| formula | symmetry | functional | result |
|---|---|---|---|
| Fe2Rh3Pd3 | Pmmm | DFT (r2SCAN) | d_NN(Fe–Rh) 2.67 Å; shortest Pd–Pd bond length 2.69 Å; d_NN(Rh–Pd) 2.69 Å |
| MgAu5In2 | I4/mmm | DFT (r2SCAN) | shortest Au–Au bond length 2.86 Å; d_NN(Mg–Au) 2.86 Å; d_NN(Au–In) 2.92 Å |
| La4P2Cl3 | P-3m1 | r2SCAN+rVV10 | d_NN(La–P) 2.91 Å; d_NN(La–Cl) 2.95 Å |
| Na2InPuBr8 | P2/m | r2SCAN+rVV10 | d_NN(In–Br) 2.62 Å; d_NN(Pu–Br) 2.80 Å; d_NN(Na–Br) 2.86 Å |
| Cu2FeSbO6 | P1 | r2SCAN+U | d_NN(Cu–O) 1.93 Å; d_NN(Fe–O) 1.94 Å; d_NN(Sb–O) 1.95 Å |
| La4Ru3C5 | C2/m | DFT (r2SCAN) | shortest C–C bond length 1.34 Å; d_NN(Ru–C) 1.94 Å; d_NN(La–C) 2.56 Å |
| VI3 | C2/c | r2SCAN+U+rVV10 | d_NN(V–I) 2.73 Å |
| CaCu6Ga12 | R-3m | DFT (r2SCAN) | d_NN(Cu–Ga) 2.45 Å; d_NN(Ca–Ga) 3.13 Å |